When InNbSeS in P3m1, #156 is calculated with DFT (r2SCAN), the interband ε2 (3 eV) is 11 and the interband ε2 (5 eV) is 7.8.
When cubic BaZrO3 (initialized in the P4/mbm phase) is calculated with MACE-MPA-0 (machine-learned potential), the energy relative to the I4/mcm structure is 0.34 meV/atom.
When BaYSb in P4/nmm, #129 (same cell size and shape as BaCaSb) is calculated with DFT (PBEsol) (remark: doubtful: the average over energy may be far from the value at the Fermi level itself, and can even change the other way), the density of states within about 0.2 eV of the Fermi level is 1.653 states/eV per atom.
We ran r²SCAN+U on SrNiP2O7 in P2_1/c, #14 and found that its rms displacement at 298 K (Sr, a) is 0.079 Å, its rms displacement at 298 K (Sr, b) is 0.086 Å, its rms displacement at 298 K (Sr, c) is 0.094 Å, its rms displacement at 298 K (Ni, a) is 0.080 Å, its rms displacement at 298 K (Ni, b) is 0.073 Å and its rms displacement at 298 K (Ni, c) is 0.077 Å.
We ran DFT (r2SCAN) on HfMoAl in Imma, #74 (remark: metallic, and in good metals electrons carry most of the heat) and found that its bulk over shear modulus is 1.95, its longitudinal sound speed is 5.37 km/s, its transverse sound speed is 2.96 km/s, its mean sound speed is 3.30 km/s, its Debye temperature is 378 K and its minimum lattice thermal conductivity is 0.93 W/(m K).
When the (0001) surface plane of W2MoSe6 in P3m1, #156 (Se termination above W, Se, Se, W, Se and Se and, on the other side, Se termination above Mo, Se and Se) is calculated with r²SCAN+rVV10, the mean surface energy is 0.13 J/m², the cleavage energy is 16.1 meV/Å² and the mean tensile surface stress averaged over directions is 0.0 N/m.
When P63/mmc AuSn(0001) on Fm-3m MgS(100) is calculated with r²SCAN+rVV10, the shortest distance across is 2.47 Å.
When SrTmSi4N7 in P6_3mc, #186 is calculated with DFT (r2SCAN) (remark: 4f levels left out), the energy above hull is 0.0 meV/atom and the density is 5.13 g/cm³.
When TiSnSe4 in Imm2 is calculated with r²SCAN+rVV10 (remark: doubtful), the mean electron effective mass is 0.61 electron masses.
When CoNi3Ag2 in P2/m is calculated with DFT (PBEsol), the bulk modulus is 174 GPa.
When La3Au3Zn8 in Immm, #71 is calculated with DFT (r2SCAN), the permittivity at 633 nm (ε1) is -7.2 and the permittivity at 633 nm (ε2) is 21.
We ran DFT (r2SCAN) on Mg3Al in Pm-3m and found that its interband ε2 (3 eV) is 4.9 and its interband ε2 (5 eV) is 0.87.
We ran DFT (r2SCAN) on a randomly mixed alloy of Ga0.733Mo0.267As in F-43m, #216 and found that its mixing energy is 74.9 meV/atom, its interaction parameter is 0.766 eV per shared site, its net spin moment is 0.33 μB/atom, its density is 5.45 g/cm³ and its volume above Vegard's law is 0.8 %.
When Sc2HfZn2 in Cmcm is calculated with DFT (r2SCAN), the colour CIELAB (L*) is 77, the colour CIELAB (a*) is 0.00, the colour CIELAB (b*) is 0.00 and the colour CIELAB (C*) is 0.00.
When C14H24N6O12S2Zn in P-1 is calculated with r²SCAN+rVV10, the electrons per atom (filled shells, N 2p) is 3.5, the band centre from the valence band top (filled shells, N 2p) is -6.15 eV, the electrons per atom (filled shells, H 1s) is 0.5, the band centre from the valence band top (filled shells, H 1s) is -7.04 eV, the electrons per atom (filled shells, Zn 3d) is 10 and the band centre from the valence band top (filled shells, Zn 3d) is -5.05 eV.
When Li2SrGeSe4 in I-42m is calculated with PET-OMat-S (machine-learned potential), the shear modulus (Hill average) is 16.90 GPa, the Young's modulus (Hill average) is 43.45 GPa, the elastic constant C11 is 63.65 GPa, the elastic constant C12 is 23.01 GPa, the elastic constant C13 is 24.70 GPa and the elastic constant C33 is 39.15 GPa.
We ran r²SCAN+D3(BJ) on C14H22Cl2Cu2N4O2 in P-1 (at 6 GPa) (remark: without LO-TO splitting) and found that its highest zone-center phonon frequency is 3326 cm⁻¹.
When Sr2AgZn3 in Fmmm, #69 is calculated with DFT (r2SCAN), the states at the Fermi level per eV per atom of its element (Sr 4d) is 0.85, the states at the Fermi level per eV per atom of its element (Ag 4d) is 0.037 and the states at the Fermi level per eV per atom of its element (Zn 3d) is 0.006.
When CuNb2S6 in C2/m is calculated with r²SCAN+rVV10, the states at the Fermi level per eV per atom of its element (Cu 3d) is 0.50, the states at the Fermi level per eV per atom of its element (Nb 4d) is 0.47 and the states at the Fermi level per eV per atom of its element (S 3p) is 0.32.
We ran optB88-vdW+U on CrAs2 in P6_3/mmc, #194 (remark: without LO-TO splitting) and found that its highest zone-center phonon frequency is 370 cm⁻¹.
We ran DFT (r2SCAN) on orthorhombic KCdF3 in Pnma and found that its highest phonon frequency is 478 cm-1, its mean phonon frequency is 189 cm-1, its Debye temperature of the mean phonon frequency is 363 K, its widest phonon gap is 27 cm-1, its zero point energy is 35.2 meV/atom and its isochoric specific heat at 298 K is 0.548 J/(g K).
When YCuSn in P6_3mc, #186 is calculated with DFT (r2SCAN), the shear modulus is 58 GPa and the Young's modulus is 141 GPa.
When Ti3Mn3SiAs2 in P-62m, #189 is calculated with DFT (r2SCAN), the nearest neighbours (Mn–Si) is 2.41 Å, the nearest neighbours (Mn–As) is 2.50 Å and the nearest neighbours (Ti–As) is 2.67 Å.
We ran r²SCAN+U+rVV10 on KCoScBr6 in C2 and found that its electron mass (along b) is 27 m_e.
We ran DFT (PBEsol) on Ca4Pt2FeNiN2 in I4/mmm, #139 ((001)-plane biaxial strain: +0.8%) and found that its density of states within about 0.2 eV of the Fermi level is 0.372 states/eV per atom, its spin polarisation near the Fermi level is -12.86 %, its largest spin moment on one atom is 1.266 μB, its energy relative to the unstrained cell is 1.165 meV/atom and its mean in-plane stress, positive in tension is 1.355 GPa.
We ran DFT (r2SCAN) on Li3P11 in Cm and found that its electron density of states mass is 1.1 m_e, its effective density of conduction states at 300 K is 2.9e+19 per cm³, its distance to the next conduction band is 0.37 eV, its hole mass is 0.72 m_e, its hole density of states mass is 0.73 m_e and its effective density of valence states at 300 K is 1.6e+19 per cm³.
We ran HSE06 with spin–orbit coupling on holes in InTaO4 in C2/m, #12 and found that its Seebeck coefficient at 900 K (doping 1e+18 per cm³) is 829 μV/K, its Seebeck coefficient at 900 K (doping 1e+19 per cm³) is 631 μV/K, its Seebeck coefficient at 900 K (doping 1e+20 per cm³) is 433 μV/K and its Seebeck coefficient at 900 K (doping 1e+21 per cm³) is 240 μV/K.
We ran r²SCAN+rVV10 on BaTe2 in C2/c and found that its mean Bader basin volume (Ba) is 29.2 Å³ and its mean Bader basin volume (Te) is 46.0 Å³.
We ran DFT (r2SCAN) on the (100) surface of SrRhGe3 in I4mm (ending in SrRhGe3 over SrRhGe3) and found that its work function is 3.79 eV.
We ran DFT (r2SCAN) on Ni5Pd in Pmmn and found that its plasma frequency is 6.14 eV, its rms Fermi velocity is 3.72 ×10⁵ m/s, its resistivity times mean free path is 6.46 ×10⁻¹⁶ Ω m², its lowest plasma frequency is 5.76 eV, its highest plasma frequency is 6.33 eV and its resistivity times mean free path along best axis is 6.33 ×10⁻¹⁶ Ω m².
When CoNi2Ir in Cm, #8 is calculated with DFT (r2SCAN), the volume is 11.7 Å³ per atom.
When MgGaAlTe4 in I-4, #82 is calculated with HSE06 with spin–orbit coupling, the undoped conductivity over relaxation time (a, 900 K) is 3.4e-05 ×10¹⁸ per Ω m s and the undoped conductivity over relaxation time (c, 900 K) is 4e-05 ×10¹⁸ per Ω m s.